Calculated properties

When TaY2Te5 (#2) is calculated with r²SCAN+rVV10, the calculated density is 6.46 g cm⁻³, the E_hull (compound itself excluded from the hull) is 64 meV/atom, the cohesive energy per atom is 4.84 eV atom⁻¹ and the density of states at the Fermi level is 0.28 per eV per atom.
We ran r²SCAN+rVV10 on ZnCd2SrSe4 (#82) and found that its calculated density is 4.89 g cm⁻³, its E_hull (compound itself excluded from the hull) is 144 meV/atom and its cohesive energy per atom is 3.16 eV atom⁻¹.
We ran DFT-r2SCAN on TaHf3C4 (#166) and found that its calculated density is 13.11 g cm⁻³, its E_hull (compound itself excluded from the hull) is 10 meV/atom, its cohesive energy per atom is 8.20 eV atom⁻¹ and its density of states at the Fermi level is 0.20 per eV per atom.
We ran r²SCAN+U on HoCrTeO6 (P-31c) and found that its calculated density is 6.70 g cm⁻³ and its E_hull (compound itself excluded from the hull) is -10 meV/atom.
When Zr3CO4 (#12) is calculated with r²SCAN+rVV10, the calculated density is 6.10 g cm⁻³, the E_hull (compound itself excluded from the hull) is 95 meV/atom, the cohesive energy per atom is 7.65 eV atom⁻¹ and the density of states at the Fermi level is 0.02 per eV per atom.
We ran DFT-r2SCAN on CSi3 (#160) and found that its calculated density is 2.726 g cm⁻³, its mean distance to the closest neighbouring atom is 2.023 angstrom, its lattice parameter a is 3.395 angstrom, its cell length c is 17.62 angstrom and its average of the 4 shortest interatomic distances from the C site is 2.006 angstrom.
When LiCaCuGeSe4 (I-4) is calculated with DFT-r2SCAN, the calculated density is 4.43 g cm⁻³, the E_hull (compound itself excluded from the hull) is 59 meV/atom and the cohesive energy per atom is 3.67 eV atom⁻¹.
When Ba2CoIr (R3m) is calculated with r²SCAN+rVV10 (remark: elastically unstable), the calculated density is 6.63 g cm⁻³.
As measured, CaCrO4 (I41/amd) has a density of 3.142 g/cm³ (chromatite, from unit cell). We ran DFT-r2SCAN on CaCrO4 (I41/amd) and found that its calculated density is 3.17 g cm⁻³, its E_hull (compound itself excluded from the hull) is -173 meV/atom and its cohesive energy per atom is 5.35 eV atom⁻¹.
When ZnTi3O (#63) is calculated with DFT-r2SCAN, the calculated density is 5.58 g cm⁻³, the E_hull (compound itself excluded from the hull) is 0 meV/atom, the cohesive energy per atom is 4.98 eV atom⁻¹ and the density of states at the Fermi level is 0.62 per eV per atom.
We ran DFT-PBEsol on Cu4Zn2SiGeS8 (C2) and found that its calculated density is 4.303 g cm⁻³, its mean distance to the closest neighbouring atom is 2.231 angstrom, its lattice parameter a is 7.421 angstrom, its b lattice parameter is 10.40 angstrom, its cell length c is 7.422 angstrom and its interaxial angle β in the conventional cell is 90.01 degrees.
We ran DFT-r2SCAN on Au4Pd4NiTa (#38) and found that its calculated density is 15.38 g cm⁻³, its E_hull (compound itself excluded from the hull) is 29 meV/atom and its density of states at the Fermi level is 0.38 per eV per atom.
When Ag6Mg2Sb (#136) is calculated with DFT-r2SCAN, the calculated density is 8.20 g cm⁻³, the E_hull (compound itself excluded from the hull) is 67 meV/atom, the cohesive energy per atom is 2.68 eV atom⁻¹ and the density of states at the Fermi level is 0.22 per eV per atom.
We ran DFT-r2SCAN on MgSb4O11 (#5) and found that its calculated density is 6.24 g cm⁻³, its E_hull (compound itself excluded from the hull) is 26 meV/atom and its cohesive energy per atom is 4.39 eV atom⁻¹.
We ran r²SCAN+rVV10 on PbBa3Se4 (#221) and found that its calculated density is 5.65 g cm⁻³, its E_hull (compound itself excluded from the hull) is 22 meV/atom and its cohesive energy per atom is 4.51 eV atom⁻¹.
We ran DFT-PBEsol on MoTi2CN2 (#139) and found that its calculated density is 6.659 g cm⁻³, its mean distance to the closest neighbouring atom is 2.111 angstrom, its lattice parameter a is 3.004 angstrom, its cell length c is 12.80 angstrom and its average of the 6 shortest interatomic distances from the Mo site is 2.142 angstrom.